When C7H8N2O3 (space group Pnma) is calculated with r2SCAN+rVV10 shifted to the HSE06 gap, the computed optical absorption onset relative to Eg is 0.06 eV, the optical absorption edge at 10 μm⁻¹ (direct transitions only) is 2.42 eV, the α at 589 nm (direct transitions only) is 0.00 per μm and the ideal solar cell efficiency for a 0.5 μm thick absorber with direct absorption only is 10.2 %.

When Pt₃Pd₂Mg₂ (space group C2/m) is calculated with r2SCAN meta-GGA, the computed E_gap is 0.0 eV.

When C₁₆H₁₆BClFeO₃ (space group P1̄) is calculated with HSE06 hybrid DFT, the computed Eg^dir is 5.02 eV and the computed band gap with SOC is 5.01 eV.

We ran r2SCAN meta-GGA on Zn₃Au₂La₃ (space group Cmcm) and found that its shortest Zn–Zn distance is 2.56 Å, its minimum gold–zinc bond distance d_min is 2.67 Å, its minimum lanthanum–zinc bond distance d_min is 3.13 Å and its minimum lanthanum–gold bond distance d_min is 3.18 Å.

When Sc₄Ge₃ (space group I4̄3d) is calculated with HSE06 hybrid DFT, the E_form is -0.9 eV/atom.

We ran r2SCAN meta-GGA on Mg2GeS4 (space group I-42m) (at 600 K) and found that its percentage ratio of third-order to harmonic forces under classical thermal sampling is 26, its four-phonon share of heat-carrying phonon scattering in per cent is 19 and its coherences' conductivity κC as a percentage of total lattice thermal conductivity is 7.

We ran r2SCAN+rVV10 on AsS₃ (space group P1) and found that its incompressibility is 12 GPa.

Experiment gives LiTaO3 (R3c) a band gap of 4.7 eV. When ferroelectric LiTaO3 (space group R3c) is calculated with GW (G₀W₀@r2SCAN), the computed E_gap is 5.9 eV.

We ran HSE06+D3(BJ) on iodine monochloride (ICl) (space group P2₁/c) and found that its lowest Γ-point phonon frequency excluding acoustic modes (imaginary reported as negative) is 26.92 cm-1.

We ran r2SCAN+D3(BJ) on InYNa₂O₄ (space group P2/m) (at the lattice parameters of Na₂YBiO₄) and found that its lowest Γ-point phonon frequency excluding acoustic modes (imaginary reported as negative) is 97.57 cm-1, its average high-frequency dielectric constant is 3.595 and its directionally averaged long-wavelength refractive index is 1.896.

We ran r2SCAN+U on PuNiRbBr₆ (space group P3̄1c) and found that its energy above the convex hull is 45 meV per atom and its crystallographic density Dx is 4.34 g cm⁻³.

When Ru₅Si₃ (space group P6₃/mcm) is calculated with r2SCAN meta-GGA, the incompressibility is 255 GPa.

When CuNaCs₂F₆ (space group Fm3̄m) is calculated with r2SCAN meta-GGA, the shear modulus G is 20.8 GPa, the tensile modulus is 53.8 GPa, the Poisson's ratio is 0.29, the crystallographic density Dx is 4.78 g cm⁻³, the bulk modulus −V(∂P/∂V) is 43.3 GPa and the elastic anisotropy (universal index) is 0.54.

When ZrP₂O₆H₂ (space group P3̄m1) (+1.6% isotropic strain within the (0001) plane) is calculated with r2SCANh, the computed E_gap is 5.6 eV.

When IrMn (space group P4/mmm) (+3.6% shear strain between [110] and [001]) is calculated with WC, the magnetic moment is 0.0 Bohr magnetons per atom.

When PtLa₂Te (space group R3̄m) is calculated with HSE06 hybrid DFT, the DOS near EF (about ±0.2 eV) is 0.324 states/eV per atom and the mean Fermi velocity ⟨vF⟩ is 2.684 10⁵ m/s.

When InAgCu (space group Pnma) is calculated with r2SCAN meta-GGA, the DOS at the Fermi level is 0.22 per eV per atom.

When Tl2MoO4 (space group C2) is calculated with HSE06 hybrid DFT, the ε_inf is 4.07, the index of refraction (n) is 2.02, the double refraction is 0.062, the sub-gap reflectivity R is 0.114 and the electronic polarisability is 16.5 Å³ per formula unit.

We ran r2SCAN with HSE06's shift on melt-quenched amorphous Si₀.₅₄B₀.₃₅Zr₀.₁₁OxNy (N/(N+O) = 0.11) (remark: a learned potential made the glass) and found that its computed Tauc-plot optical bandgap is 5.571 eV and its n(633 nm) is 1.612.

We ran r2SCAN meta-GGA on CdS(101̄0) contacted by Mg and found that its interfacial energy is -1.46 J m-2.

We ran DFT (PBEsol) on neutral Ti on the Sr site in TiZrSr₂O₆ (space group I4/m) (30-atom host supercell, chemical potentials taken from the elemental phases) and found that its formation enthalpy is 3.1 eV.

We ran r2SCAN+rVV10 on tin-119 Mössbauer spectra of BiSn₃Y₈Te₄ (space group R3̄m) and found that its tin isomer shift referenced to SnO₂ or CaSnO₃ is 1.86 mm/s, its Sn quadrupole splitting is -0.11 mm/s, its EFG Vzz (Sn) is 1.33 ×10²¹ V/m² and its Sn-site field-gradient asymmetry parameter is 0.04.

When MnMg₃Te₄ (space group Pmn2₁) (for T = 300 K) is calculated with r2SCAN+rVV10, the phononic part of the thermal conductivity is 8.8 W/m-K, the isotopically pure lattice thermal conductivity is 9.1 W/m-K, the lattice thermal conductivity κL for 100 nm grains is 4.0 W/m-K, the lattice component of thermal diffusivity is 7.4 mm²/s, the constant-volume volumetric heat capacity ρc_v is 1.19 MJ/(m³ K) and the anharmonic linewidth/frequency (heat-capacity-weighted, %) is 1.1.

When the (110) surface of Sr2MgWO6 (space group Fm-3m) is calculated with r2SCAN meta-GGA, the surface ionisation energy is 5.9 eV.

We ran r2SCAN+SOC on 1T-platinum disulfide (space group P3̄m1) (remark: The undoped crystal's own electrons and holes change the coefficient by 10 μV/K or more up to 10¹⁸ per cm³ at 600 K and up to 10¹⁹ at 900 K, and the second set's often at heavier doping and lower temperature too. Those values, of which some even have their sign reversed, hang on the gap, and on giving electrons and holes the same relaxation time. r2SCAN usually makes a gap too narrow. HSE06 gives these bands a gap of 1.29 eV) and found that its σ/τ at zero doping and T = 600 K is 0.0068 ×10¹⁸ per Ω m s and its σ/τ at zero doping and T = 900 K is 0.20 ×10¹⁸ per Ω m s.

When PrSr₂SbO₆(010) surface (space group P2₁/c) is calculated with r2SCAN meta-GGA, the surface energy σ is 1.2 J m-2.

We ran r2SCAN+rVV10 on BaSrSiSe4 (space group P21/m) and found that its energy above the convex hull is 29 meV per atom, its E_coh per atom is 4.48 eV/atom and its crystallographic density Dx is 4.69 g cm⁻³.

When Bi₂AuAgSr₂ (space group P4̄m2) (+2% [100] uniaxial strain) is calculated with DFT-LDA, the DOS near EF (about ±0.2 eV) is 0.109 states/eV per atom.

We ran r2SCAN meta-GGA on CoZrSc₄ (space group C2/m) and found that its saturation magnetization is 0.012 T and its spin polarization ratio at the Fermi level is 38 %.

When 3R-tungsten disulfide (space group R3m) (for T = 600 K) is calculated with r2SCAN+rVV10, the median speed of heat-carrying phonons along the lowest-κ direction is 1.1 km/s and the median lifetime of phonons carrying heat along the worst-conducting direction is 41 ps.

When the (110) surface of yttrium dodecaboride (YB₁₂) (space group Fm3̄m) (top layer a half layer of YB₂, then 5 B) is calculated with r2SCAN meta-GGA, the tensile surface stress τ averaged over in-plane directions is 3.2 N/m.

We ran PET-MAD-S 1.6 (machine-learned potential) on Fr4BiAsP4 (space group Fmm2) and found that its max. Γ phonon freq. (computed cell) is 493.9 cm-1.